First-principles data

Sr3Ag2Sc2O5S2 in I4/mmm, tetragonal
functional: r²SCAN
electron density-of-states effective mass: 0.55 m_e
effective conduction band density of states (300 K): 1e+19 cm⁻³
gap to the next-higher conduction band: 1.98 eV
effective mass of holes: 1.3 m_e
hole DOS mass mdh: 3.8 m_e
valence band effective density of states Nv at 300 K: 1.8e+20 cm⁻³

MnPa6Cl15 in Fmm2, orthorhombic
functional: r²SCAN+U+rVV10
electron density-of-states effective mass: 14 m_e
effective conduction band density of states (300 K): 1.3e+21 cm⁻³
energy separation to the next conduction band of the same spin: 0.24 eV
absolute energy difference between the majority- and minority-spin conduction band edges: 0.24 eV
effective mass of holes: 1.3 m_e
hole DOS mass mdh: 3.3 m_e

Cr3Am(BO3)4 in C2, monoclinic
functional: r²SCAN+U
electron density-of-states effective mass: 15 m_e
effective conduction band density of states (300 K): 1.5e+21 cm⁻³
energy separation to the next conduction band of the same spin: 1.82 eV
absolute energy difference between the majority- and minority-spin conduction band edges: 2.52 eV
effective mass of holes: 13 m_e
hole DOS mass mdh: 5.6 m_e

TaVF6 in R-3m
functional: r²SCAN+U
electron density-of-states effective mass: 3.1 m_e
effective conduction band density of states (300 K): 1.4e+20 cm⁻³
energy separation to the next conduction band of the same spin: 0.00 eV
absolute energy difference between the majority- and minority-spin conduction band edges: 0.50 eV
effective mass of holes: 13 m_e
hole DOS mass mdh: 18 m_e

Ra2BiTaO6 in C2/m, monoclinic
functional: r²SCAN
electron density-of-states effective mass: 1.5 m_e
effective conduction band density of states (300 K): 4.8e+19 cm⁻³
gap to the next-higher conduction band: 0.12 eV
effective mass of holes: 0.40 m_e
hole DOS mass mdh: 0.95 m_e
valence band effective density of states Nv at 300 K: 2.3e+19 cm⁻³

CaF2 in P4_2/mnm, tetragonal
functional: r²SCAN
electron density-of-states effective mass: 0.61 m_e
effective conduction band density of states (300 K): 1.2e+19 cm⁻³
gap to the next-higher conduction band: 1.77 eV
effective mass of holes: 5.2 m_e
hole DOS mass mdh: 4.9 m_e
valence band effective density of states Nv at 300 K: 2.7e+20 cm⁻³

Cu2SnF8 in C2/m, monoclinic
functional: r²SCAN
electron density-of-states effective mass: 4.1 m_e
effective conduction band density of states (300 K): 2e+20 cm⁻³
energy separation to the next conduction band of the same spin: 0.03 eV
effective mass of holes: 2.6 m_e
hole DOS mass mdh: 5.4 m_e
valence band effective density of states Nv at 300 K: 3.1e+20 cm⁻³

Rb2AgCuF6 in Fm-3m, cubic
functional: r²SCAN
electron density-of-states effective mass: 4.9 m_e
effective conduction band density of states (300 K): 2.7e+20 cm⁻³
energy separation to the next conduction band of the same spin: 0.01 eV
effective mass of holes: 1.3 m_e
hole DOS mass mdh: 2.7 m_e
valence band effective density of states Nv at 300 K: 1.1e+20 cm⁻³

BaDyFe2O5 in Pmma, orthorhombic
functional: r²SCAN+U
electron density-of-states effective mass: 1.3 m_e
effective conduction band density of states (300 K): 3.6e+19 cm⁻³
energy separation to the next conduction band of the same spin: 0.29 eV
effective mass of holes: 8.7 m_e
hole DOS mass mdh: 13 m_e
valence band effective density of states Nv at 300 K: 1.2e+21 cm⁻³

Ti3VO8 in C222, orthorhombic
functional: r²SCAN+U
electron density-of-states effective mass: 3.9 m_e
effective conduction band density of states (300 K): 1.9e+20 cm⁻³
energy separation to the next conduction band of the same spin: 0.04 eV
absolute energy difference between the majority- and minority-spin conduction band edges: 0.09 eV
effective mass of holes: 6.9 m_e
hole DOS mass mdh: 6.2 m_e

BaSiF6 in Fm-3m, cubic
functional: r²SCAN
electron density-of-states effective mass: 0.64 m_e
effective conduction band density of states (300 K): 1.3e+19 cm⁻³
gap to the next-higher conduction band: 1.55 eV
effective mass of holes: 16 m_e
hole DOS mass mdh: 41 m_e
valence band effective density of states Nv at 300 K: 6.5e+21 cm⁻³

K2LiIrCl6 in P-3m1
functional: r²SCAN+rVV10
electron density-of-states effective mass: 3.5 m_e
effective conduction band density of states (300 K): 1.7e+20 cm⁻³
gap to the next-higher conduction band: 0.46 eV
effective mass of holes: 2.9 m_e
hole DOS mass mdh: 5.6 m_e
valence band effective density of states Nv at 300 K: 3.3e+20 cm⁻³